Computed values

Ti2Fe4O9 in No. 9 was studied in r2SCAN+U shifted to the HSE06 gap, where its theoretical offset of the absorption onset above the band gap equals 0.10 eV, its photon energy at which the direct absorption coefficient reaches 10 μm⁻¹ equals 1.79 eV, its direct-transition absorption coefficient α(589 nm) equals 2.6 per μm and its ideal PCE at 0.5 μm absorber thickness (direct transitions only) equals 27.7 %.
Within r2SCAN+rVV10 shifted to the HSE06 gap, CuYTe2 in No. 113 is found to have a theoretical offset of the absorption onset above the band gap of 0.28 eV, a photon energy at which the direct absorption coefficient reaches 10 μm⁻¹ of 2.28 eV, a direct-transition absorption coefficient α(589 nm) of 2.7 per μm and an ideal PCE at 0.5 μm absorber thickness (direct transitions only) of 24.3 %.
SnCd2GeP4 in No. 82 was studied in r2SCAN shifted to the HSE06 gap, where its theoretical offset of the absorption onset above the band gap equals 0.15 eV, its photon energy at which the direct absorption coefficient reaches 10 μm⁻¹ equals 2.40 eV, its direct-transition absorption coefficient α(589 nm) equals 5.2 per μm and its ideal PCE at 0.5 μm absorber thickness (direct transitions only) equals 28.6 %.
BiCdCaSrAs in No. 36 was studied in r2SCAN+rVV10 shifted to the HSE06 gap, where its theoretical offset of the absorption onset above the band gap equals 0.38 eV, its photon energy at which the direct absorption coefficient reaches 10 μm⁻¹ equals 2.02 eV, its direct-transition absorption coefficient α(589 nm) equals 11 per μm and its ideal PCE at 0.5 μm absorber thickness (direct transitions only) equals 19.8 %.
Within r2SCAN shifted to the HSE06 gap, Pu3AcK4O12 in No. 139 is found to have a theoretical offset of the absorption onset above the band gap of 0.48 eV, a photon energy at which the direct absorption coefficient reaches 10 μm⁻¹ of 2.72 eV, a direct-transition absorption coefficient α(589 nm) of 0.00 per μm and an ideal PCE at 0.5 μm absorber thickness (direct transitions only) of 8.2 %.
Within r2SCAN+U+rVV10 shifted to the HSE06 gap, In3MnBr5 in No. 140 is found to have a theoretical offset of the absorption onset above the band gap of 0.01 eV, a photon energy at which the direct absorption coefficient reaches 10 μm⁻¹ of 3.10 eV, a direct-transition absorption coefficient α(589 nm) of 0.00 per μm and an ideal PCE at 0.5 μm absorber thickness (direct transitions only) of 16.1 %.
Sr3IO6 in R-3 was studied in r2SCAN shifted to the HSE06 gap, where its theoretical offset of the absorption onset above the band gap equals 0.52 eV, its photon energy at which the direct absorption coefficient reaches 10 μm⁻¹ equals 3.65 eV, its direct-transition absorption coefficient α(589 nm) equals 0.00 per μm and its ideal PCE at 0.5 μm absorber thickness (direct transitions only) equals 4.8 %.
Ti2Ni2InBi in I-42d was studied in r2SCAN shifted to the HSE06 gap, where its theoretical offset of the absorption onset above the band gap equals 0.36 eV, its photon energy at which the direct absorption coefficient reaches 10 μm⁻¹ equals 1.25 eV, its direct-transition absorption coefficient α(589 nm) equals 65 per μm and its ideal PCE at 0.5 μm absorber thickness (direct transitions only) equals 11.9 %.
VIn2Cl2F2 in No. 12 was studied in r2SCAN+U+rVV10 shifted to the HSE06 gap, where its theoretical offset of the absorption onset above the band gap equals 0.10 eV, its photon energy at which the direct absorption coefficient reaches 10 μm⁻¹ equals 3.23 eV, its direct-transition absorption coefficient α(589 nm) equals 2.1 per μm and its ideal PCE at 0.5 μm absorber thickness (direct transitions only) equals 18.9 %.
Within r2SCAN shifted to the HSE06 gap, Y3Ag4AsS8 in R-3m is found to have a theoretical offset of the absorption onset above the band gap of 0.42 eV, a photon energy at which the direct absorption coefficient reaches 10 μm⁻¹ of 2.35 eV, a direct-transition absorption coefficient α(589 nm) of 4.5 per μm and an ideal PCE at 0.5 μm absorber thickness (direct transitions only) of 21.8 %.
Within r2SCAN shifted to the HSE06 gap, In2Ca3P4 in No. 58 is found to have a theoretical offset of the absorption onset above the band gap of 0.17 eV, a photon energy at which the direct absorption coefficient reaches 10 μm⁻¹ of 2.77 eV, a direct-transition absorption coefficient α(589 nm) of 2.6 per μm and an ideal PCE at 0.5 μm absorber thickness (direct transitions only) of 26.3 %.
Within r2SCAN shifted to the HSE06 gap, Ag3AmF7 in Cm is found to have a theoretical offset of the absorption onset above the band gap of 0.01 eV, a photon energy at which the direct absorption coefficient reaches 10 μm⁻¹ of 1.76 eV, a direct-transition absorption coefficient α(589 nm) of 18 per μm and an ideal PCE at 0.5 μm absorber thickness (direct transitions only) of 28.6 %.
Within r2SCAN shifted to the HSE06 gap + SOC, TlCsSe4 in No. 8 is found to have a theoretical offset of the absorption onset above the band gap of 0.03 eV, a photon energy at which the direct absorption coefficient reaches 10 μm⁻¹ of 0.43 eV and an ideal PCE at 0.5 μm absorber thickness (direct transitions only) of 4.6 %.
Within r2SCAN shifted to the HSE06 gap, Nd5LiS8 in No. 82 (remark: 4f levels left out) is found to have a theoretical offset of the absorption onset above the band gap of 0.29 eV, a photon energy at which the direct absorption coefficient reaches 10 μm⁻¹ of 3.41 eV, a direct-transition absorption coefficient α(589 nm) of 0.00 per μm and an ideal PCE at 0.5 μm absorber thickness (direct transitions only) of 5.6 %.
Within r2SCAN+U+rVV10 shifted to the HSE06 gap, TiIn2NaBr6 in No. 2 is found to have a theoretical offset of the absorption onset above the band gap of 0.16 eV, a photon energy at which the direct absorption coefficient reaches 10 μm⁻¹ of 3.94 eV, a direct-transition absorption coefficient α(589 nm) of 0.00 per μm and an ideal PCE at 0.5 μm absorber thickness (direct transitions only) of 9.9 %.
SnFrP in No. 186 was studied in r2SCAN+rVV10 shifted to the HSE06 gap, where its theoretical offset of the absorption onset above the band gap equals 0.04 eV, its photon energy at which the direct absorption coefficient reaches 10 μm⁻¹ equals 2.10 eV, its direct-transition absorption coefficient α(589 nm) equals 10 per μm and its ideal PCE at 0.5 μm absorber thickness (direct transitions only) equals 22.6 %.
V3P6O20 in No. 20 was studied in r2SCAN+U shifted to the HSE06 gap, where its theoretical offset of the absorption onset above the band gap equals 0.00 eV, its photon energy at which the direct absorption coefficient reaches 10 μm⁻¹ equals 2.11 eV and its ideal PCE at 0.5 μm absorber thickness (direct transitions only) equals 13.8 %.
MgCaB12 in No. 123 was studied in r2SCAN shifted to the HSE06 gap, where its theoretical offset of the absorption onset above the band gap equals 1.79 eV, its photon energy at which the direct absorption coefficient reaches 10 μm⁻¹ equals 3.31 eV, its direct-transition absorption coefficient α(589 nm) equals 0.27 per μm and its ideal PCE at 0.5 μm absorber thickness (direct transitions only) equals 4.1 %.
Within r2SCAN+U shifted to the HSE06 gap, Fe3OF5 in C2/m is found to have a theoretical offset of the absorption onset above the band gap of 0.70 eV, a photon energy at which the direct absorption coefficient reaches 10 μm⁻¹ of 3.20 eV, a direct-transition absorption coefficient α(589 nm) of 0.00 per μm and an ideal PCE at 0.5 μm absorber thickness (direct transitions only) of 4.1 %.
Within r2SCAN+rVV10 shifted to the HSE06 gap, gamma-NaAsSe2 is found to have a theoretical offset of the absorption onset above the band gap of 0.20 eV, a photon energy at which the direct absorption coefficient reaches 10 μm⁻¹ of 2.47 eV, a direct-transition absorption coefficient α(589 nm) of 2.6 per μm and an ideal PCE at 0.5 μm absorber thickness (direct transitions only) of 21.4 %.
Within r2SCAN shifted to the HSE06 gap, Cd2BiRb3O6 in No. 12 is found to have a theoretical offset of the absorption onset above the band gap of 0.60 eV, a photon energy at which the direct absorption coefficient reaches 10 μm⁻¹ of 3.62 eV, a direct-transition absorption coefficient α(589 nm) of 0.00 per μm and an ideal PCE at 0.5 μm absorber thickness (direct transitions only) of 4.5 %.
YLaS3 in No. 62 was studied in r2SCAN shifted to the HSE06 gap, where its theoretical offset of the absorption onset above the band gap equals 0.83 eV, its photon energy at which the direct absorption coefficient reaches 10 μm⁻¹ equals 3.14 eV, its direct-transition absorption coefficient α(589 nm) equals 0.73 per μm and its ideal PCE at 0.5 μm absorber thickness (direct transitions only) equals 11.7 %.
Within r2SCAN+rVV10 shifted to the HSE06 gap, Cs4AgBr3 in Cmmm is found to have a theoretical offset of the absorption onset above the band gap of 0.12 eV, a photon energy at which the direct absorption coefficient reaches 10 μm⁻¹ of 2.74 eV, a direct-transition absorption coefficient α(589 nm) of 0.00 per μm and an ideal PCE at 0.5 μm absorber thickness (direct transitions only) of 7.9 %.
trigonal SbI3 was studied in r2SCAN shifted to the HSE06 gap + SOC, where its theoretical offset of the absorption onset above the band gap equals 0.08 eV, its photon energy at which the direct absorption coefficient reaches 10 μm⁻¹ equals 2.34 eV, its direct-transition absorption coefficient α(589 nm) equals 0.00 per μm and its ideal PCE at 0.5 μm absorber thickness (direct transitions only) equals 16.5 %.